Computed values

compound & space group & system & method & remark & result \\
\hline
In3 Sc12 Ti1 & P4/mmm & - & r²SCAN & - & energy above the convex hull 49 meV/atom; E$_{coh}$ 4.00 eV per atom; density of states at the Fermi level 0.68 per eV per atom; unenhanced Sommerfeld coefficient γ 25.6 mJ/(mol K²); density 4.18 g/cm³ \\
Na4 O12 Si3 Sn2 & R$\bar{3}$c & - & r²SCAN & - & vibrational contribution to the entropy at 50 K 29 J/(mol K); vibrational contribution to the entropy at 100 K 111 J/(mol K); vibrational contribution to the entropy at 200 K 279 J/(mol K); vibrational contribution to the entropy at 298 K 416 J/(mol K); vibrational contribution to the entropy at 600 K 714 J/(mol K); vibrational contribution to the entropy at 1000 K 964 J/(mol K) \\
Co4 Si5 & I4/mmm & - & PBEsol+DMFT & - & linear specific heat coefficient γ 10.503 mJ/(mol K²) \\
Hf2 S6 V1 & R$\bar{3}$ & -3% isotropic strain within the (0001) plane & PBEsol+DMFT & - & linear specific heat coefficient γ 30.861 mJ/(mol K²) \\
Nb5IrPt4 & P4/mmm & - & r²SCAN & - & energy above the convex hull 0.0 meV/atom; E$_{coh}$ 6.89 eV per atom; density of states at the Fermi level 0.59 per eV per atom; unenhanced Sommerfeld coefficient γ 14.0 mJ/(mol K²); density 14.82 g/cm³; formation enthalpy with spin-orbit coupling -0.686 eV per atom \\
Ba3PdAu & Amm2 & - & r²SCAN & - & energy above the convex hull 65 meV/atom; E$_{coh}$ 3.25 eV per atom; density of states at the Fermi level 0.72 per eV per atom; unenhanced Sommerfeld coefficient γ 8.50 mJ/(mol K²); density 5.96 g/cm³; formation enthalpy with spin-orbit coupling -0.514 eV per atom \\
Li2GeF6 & P321 & - & r²SCAN & - & Cv (T = 50 K) 24.3 J/(mol K); Cv (T = 100 K) 71.1 J/(mol K); Cv (T = 200 K) 143.1 J/(mol K); Cv (T = 298 K) 178.2 J/(mol K); Cv (T = 600 K) 210.6 J/(mol K); Cv (T = 1000 K) 219.6 J/(mol K) \\
Bi2 Ni1 & C2/m & - & r²SCAN & - & energy above the convex hull 21 meV/atom; E$_{coh}$ 3.05 eV per atom; density of states at the Fermi level 0.46 per eV per atom; unenhanced Sommerfeld coefficient γ 3.27 mJ/(mol K²); density 10.94 g/cm³; formation enthalpy with spin-orbit coupling 0.072 eV per atom \\
Ho3Mn3Ga2Si & P-62m & - & r²SCAN & - & Cv (T = 50 K) 74.7 J/(mol K); Cv (T = 100 K) 154.8 J/(mol K); Cv (T = 200 K) 202.5 J/(mol K); Cv (T = 298 K) 214.2 J/(mol K); Cv (T = 600 K) 221.4 J/(mol K); Cv (T = 1000 K) 223.2 J/(mol K) \\
ZnGeN2 & I-42d & - & r²SCAN & - & vibrational contribution to the entropy at 50 K 2.8 J/(mol K); vibrational contribution to the entropy at 100 K 14.8 J/(mol K); vibrational contribution to the entropy at 200 K 42.4 J/(mol K); vibrational contribution to the entropy at 298 K 67.2 J/(mol K); vibrational contribution to the entropy at 600 K 124.4 J/(mol K); vibrational contribution to the entropy at 1000 K 172.0 J/(mol K) \\
amorphous As–Sb–P–Se (17 at.% As, 23 at.% Sb, 9 at.% P and 51 at.% Se) & - & - & r2SCAN+rVV10 & a learned potential made the glass & vibrational entropy at 300 K 5.05 k_B per atom; zero-point energy (ZPE) 26.0 meV/atom \\
Cu2 Ir2 Ni7 & P$\bar{1}$ & - & r²SCAN & - & energy above the convex hull 52 meV/atom; E$_{coh}$ 4.92 eV per atom; density of states at the Fermi level 0.92 per eV per atom; unenhanced Sommerfeld coefficient γ 23.9 mJ/(mol K²); density 12.1 g/cm³; formation enthalpy with spin-orbit coupling 0.040 eV per atom \\
Au1 Pd6 Sb1 Sr2 & C2/m & - & r²SCAN & - & energy above the convex hull 87 meV/atom; E$_{coh}$ 3.96 eV per atom; density of states at the Fermi level 0.36 per eV per atom; unenhanced Sommerfeld coefficient γ 8.5 mJ/(mol K²); density 8.59 g/cm³; formation enthalpy with spin-orbit coupling -0.547 eV per atom \\
RuIrTe4 & P2/m & - & r²SCAN & - & energy above the convex hull 58 meV/atom; E$_{coh}$ 4.06 eV per atom; density of states at the Fermi level 0.63 per eV per atom; unenhanced Sommerfeld coefficient γ 8.94 mJ/(mol K²); density 9.36 g/cm³; formation enthalpy with spin-orbit coupling -0.297 eV per atom \\
NbMo2Se4Te2 & P-6m2 & - & PBEsol+DMFT & - & linear specific heat coefficient γ 23.040 mJ/(mol K²) \\
Cr2 Ga1 & I4/mcm & - & PBEsol+DMFT & - & linear specific heat coefficient γ 11.010 mJ/(mol K²) \\
Co1 H6 Rh1 & R$\bar{3}$ & - & PBEsol+DMFT & - & linear specific heat coefficient γ 0.920 mJ/(mol K²) \\
Ga1 N5 Si3 & Pm & - & PET-MAD, harmonic, at constant volume, on a structure that the potential relaxed and DFT didn't & - & MLIP harmonic C$_V$(298 K) 128.7 J/(mol K) \\
C3 Hf8 In2 N3 & P$\bar{3}$m1 & - & r²SCAN & - & energy above the convex hull 44 meV/atom; E$_{coh}$ 7.04 eV per atom; density of states at the Fermi level 0.22 per eV per atom; unenhanced Sommerfeld coefficient γ 8.3 mJ/(mol K²); density 12.35 g/cm³; formation enthalpy with spin-orbit coupling -1.238 eV per atom \\
Fe6 Ga6 Sc1 & Immm & - & r²SCAN & - & energy above the convex hull 0.0 meV/atom; E$_{coh}$ 4.05 eV per atom; density of states at the Fermi level 0.40 per eV per atom; unenhanced Sommerfeld coefficient γ 12.3 mJ/(mol K²); density 7.37 g/cm³ \\
Ga2 S1 Te2 & Cc & - & r2SCAN+rVV10 & - & vibrational contribution to the entropy at 50 K 33.0 J/(mol K); vibrational contribution to the entropy at 100 K 78.0 J/(mol K); vibrational contribution to the entropy at 200 K 145.5 J/(mol K); vibrational contribution to the entropy at 298 K 190.5 J/(mol K); vibrational contribution to the entropy at 600 K 275.0 J/(mol K); vibrational contribution to the entropy at 1000 K 338.0 J/(mol K) \\
Na1 O8 Pr1 Se2 & P$\bar{1}$ & - & r²SCAN & - & Cv (T = 50 K) 54 J/(mol K); Cv (T = 100 K) 118 J/(mol K); Cv (T = 200 K) 186 J/(mol K); Cv (T = 298 K) 223 J/(mol K); Cv (T = 600 K) 271 J/(mol K); Cv (T = 1000 K) 288 J/(mol K) \\
Chevrel phase LiMo$_6$S$_8$ & - & - & r²SCAN & - & energy above the convex hull 28 meV/atom; E$_{coh}$ 4.82 eV per atom; density of states at the Fermi level 0.52 per eV per atom; unenhanced Sommerfeld coefficient γ 18.4 mJ/(mol K²); density 5.10 g/cm³ \\
Bi2 Zr3 & Pnma & - & r2SCAN+rVV10 & - & energy above the convex hull 37 meV/atom; E$_{coh}$ 5.06 eV per atom; density of states at the Fermi level 0.54 per eV per atom; unenhanced Sommerfeld coefficient γ 6.35 mJ/(mol K²); density 9.26 g/cm³; formation enthalpy with spin-orbit coupling -0.425 eV per atom \\
IrCoPtAl & P4mm & (110) surface, 7.8 Å film & PBEsol+DMFT & - & linear specific heat coefficient γ 67.32 mJ/(mol K²) \\
TiNi12Ga3 & P4/mmm & - & r²SCAN & - & energy above the convex hull 0.0 meV/atom; E$_{coh}$ 4.65 eV per atom; density of states at the Fermi level 0.60 per eV per atom; unenhanced Sommerfeld coefficient γ 22.6 mJ/(mol K²); density 8.95 g/cm³ \\
amorphous BSiO$_x$ (B:Si = 52:48) & - & - & r2SCAN+rVV10 & a learned potential made the glass & vibrational entropy at 300 K 1.65 k_B per atom; zero-point energy (ZPE) 117 meV/atom \\
BaInGeF & P4/nmm & - & r2SCAN+rVV10 & - & Cv (T = 50 K) 39.2 J/(mol K); Cv (T = 100 K) 71.6 J/(mol K); Cv (T = 200 K) 90.8 J/(mol K); Cv (T = 298 K) 95.6 J/(mol K); Cv (T = 600 K) 98.8 J/(mol K); Cv (T = 1000 K) 99.2 J/(mol K) \\
Mo2 Nb1 W1 & F$\bar{4}$3m & - & r²SCAN & - & energy above the convex hull 41 meV/atom; E$_{coh}$ 6.48 eV per atom; density of states at the Fermi level 0.47 per eV per atom; unenhanced Sommerfeld coefficient γ 4.48 mJ/(mol K²); density 12.01 g/cm³; formation enthalpy with spin-orbit coupling -0.059 eV per atom \\
Al1 Mg1 Sr3 & Cmcm & - & r²SCAN & - & energy above the convex hull 60 meV/atom; E$_{coh}$ 2.22 eV per atom; density of states at the Fermi level 0.69 per eV per atom; unenhanced Sommerfeld coefficient γ 8.10 mJ/(mol K²); density 2.77 g/cm³ \\
Zr6C3ON2 & C2/m & - & r²SCAN & - & energy above the convex hull 9 meV/atom; E$_{coh}$ 7.46 eV per atom; density of states at the Fermi level 0.25 per eV per atom; unenhanced Sommerfeld coefficient γ 7.0 mJ/(mol K²); density 6.89 g/cm³ \\
ErCu4Ag & F-43m & - & r²SCAN & - & energy above the convex hull 0.0 meV/atom; density of states at the Fermi level 0.56 per eV per atom; unenhanced Sommerfeld coefficient γ 7.98 mJ/(mol K²); density 10.07 g/cm³ \\